Computed values

Compound	Symmetry	Functional	Remark	Result
Ba3As2P	P-62m	HSE06+SOC	-	σ/τ (undoped, 600 K) 0.00082 ×10¹⁸ per Ω m s; σ/τ (undoped, 900 K) 0.035 ×10¹⁸ per Ω m s
Ag2HgGeSeS3	Cm, #8	HSE06+SOC	-	conductivity-to-relaxation-time ratio (undoped, most conductive direction, 600 K) 0.00028 ×10¹⁸ per Ω m s; conductivity-to-relaxation-time ratio (undoped, most conductive direction, 900 K) 0.015 ×10¹⁸ per Ω m s; second-largest eigenvalue of the σ/τ tensor at zero doping and 600 K 0.00024 ×10¹⁸ per Ω m s; second-largest eigenvalue of the σ/τ tensor at zero doping and 900 K 0.014 ×10¹⁸ per Ω m s; intrinsic conductivity per relaxation time σ/τ at 600 K along the least conductive axis 0.00021 ×10¹⁸ per Ω m s; intrinsic conductivity per relaxation time σ/τ at 900 K along the least conductive axis 0.012 ×10¹⁸ per Ω m s
orthorhombic inverse perovskite Ca3GeO	Pnma, #62	HSE06+SOC	-	σ/τ (undoped, 600 K) 0.0076 ×10¹⁸ per Ω m s; σ/τ (undoped, 900 K) 0.12 ×10¹⁸ per Ω m s
KPd2O3	R-3m, #166	HSE06+SOC	-	intrinsic a-axis conductivity normalised by the relaxation time τ at 900 K 0.00056 ×10¹⁸ per Ω m s; c-axis electrical conductivity per relaxation time σ/τ of the undoped material at 900 K 4.4e-06 ×10¹⁸ per Ω m s
Ti3AlC2 MAX phase	-	HSE06+SOC	-	intrinsic a-axis conductivity normalised by the relaxation time τ at 300 K 360 ×10¹⁸ per Ω m s; intrinsic a-axis conductivity normalised by the relaxation time τ at 600 K 370 ×10¹⁸ per Ω m s; intrinsic a-axis conductivity normalised by the relaxation time τ at 900 K 380 ×10¹⁸ per Ω m s
ZnIn2SnP4	I-42m, #121	r2SCAN+SOC	-	σ/τ (undoped, 600 K) 0.00014 ×10¹⁸ per Ω m s; σ/τ (undoped, 900 K) 0.0081 ×10¹⁸ per Ω m s
Cu2SnSe2S	Cmc2_1, #36	r2SCAN+SOC	The undoped crystal's own electrons and holes change the coefficient by 10 μV/K or more up to 10¹⁹ per cm³ at 300 K, up to 10²⁰ at 600 K and up to 10²⁰ at 900 K, and the second set's often at heavier doping and lower temperature too. Those values, of which some even have their sign reversed, hang on the gap, and on giving electrons and holes the same relaxation time. r2SCAN usually makes a gap too narrow. HSE06 gives these bands a gap of 0.43 eV	σ/τ (undoped, 300 K) 0.65 ×10¹⁸ per Ω m s; σ/τ (undoped, 600 K) 2.0 ×10¹⁸ per Ω m s; σ/τ (undoped, 900 K) 4.1 ×10¹⁸ per Ω m s
Cd2ZnSe3	Imm2, #44	HSE06+SOC	-	intrinsic a-axis conductivity normalised by the relaxation time τ at 900 K 0.00022 ×10¹⁸ per Ω m s; ratio of b-axis electrical conductivity to relaxation time at 900 K without doping 0.00021 ×10¹⁸ per Ω m s; c-axis electrical conductivity per relaxation time σ/τ of the undoped material at 900 K 0.00021 ×10¹⁸ per Ω m s
BaCdGe	P6_3/mmc, #194	HSE06+SOC	-	intrinsic a-axis conductivity normalised by the relaxation time τ at 300 K 14 ×10¹⁸ per Ω m s; intrinsic a-axis conductivity normalised by the relaxation time τ at 600 K 18 ×10¹⁸ per Ω m s; intrinsic a-axis conductivity normalised by the relaxation time τ at 900 K 24 ×10¹⁸ per Ω m s; c-axis electrical conductivity per relaxation time σ/τ of the undoped material at 300 K 3.7 ×10¹⁸ per Ω m s; c-axis electrical conductivity per relaxation time σ/τ of the undoped material at 600 K 4.7 ×10¹⁸ per Ω m s; c-axis electrical conductivity per relaxation time σ/τ of the undoped material at 900 K 6.1 ×10¹⁸ per Ω m s
SrPtGe3	I4mm, #107	r2SCAN+SOC	The undoped crystal's own electrons and holes change the coefficient by 10 μV/K or more up to 10²¹ per cm³ at 300 K, up to 10²¹ at 600 K and up to 10²¹ at 900 K, and the second set's often at heavier doping and lower temperature too. Those values, of which some even have their sign reversed, hang on the overlap, and on giving electrons and holes the same relaxation time. HSE06 gives these bands no gap	σ/τ (undoped, 300 K) 420 ×10¹⁸ per Ω m s; σ/τ (undoped, 600 K) 420 ×10¹⁸ per Ω m s; σ/τ (undoped, 900 K) 420 ×10¹⁸ per Ω m s
AuSiP	R3m, #160	r2SCAN+SOC	The undoped crystal's own electrons and holes change the coefficient by 10 μV/K or more up to 10¹⁹ per cm³ at 900 K, and the second set's often at heavier doping and lower temperature too. Those values hang on the gap, and on giving electrons and holes the same relaxation time. r2SCAN usually makes a gap too narrow. HSE06 gives these bands a gap of 1.34 eV	σ/τ (undoped, 600 K) 0.0018 ×10¹⁸ per Ω m s; σ/τ (undoped, 900 K) 0.085 ×10¹⁸ per Ω m s
MoAl3	C2/m, #12	r2SCAN+SOC	The undoped crystal's own electrons and holes change the coefficient by 10 μV/K or more up to 10²⁰ per cm³ at 300 K, up to 10²¹ at 600 K and up to 10²¹ at 900 K, and the second set's often at heavier doping and lower temperature too. Those values, of which some even have their sign reversed, hang on the overlap, and on giving electrons and holes the same relaxation time. HSE06 gives these bands a gap of 0.09 eV	intrinsic conductivity per relaxation time σ/τ at 300 K along the least conductive axis 1.8 ×10¹⁸ per Ω m s; intrinsic conductivity per relaxation time σ/τ at 600 K along the least conductive axis 3.5 ×10¹⁸ per Ω m s; intrinsic conductivity per relaxation time σ/τ at 900 K along the least conductive axis 6.2 ×10¹⁸ per Ω m s